Calculated properties

DFT-PBEsol run on Ru3NiSi8 [Pmmm] finished: unit-cell volume = 170.4 Å³, number of atoms in the cell = 12
r2SCAN+rVV10 run on Sr3Rh2Bi4 [C2/m] finished: unit-cell volume = 516.8 Å³, number of formula units Z = 2, volume per atom = 28.71 Å³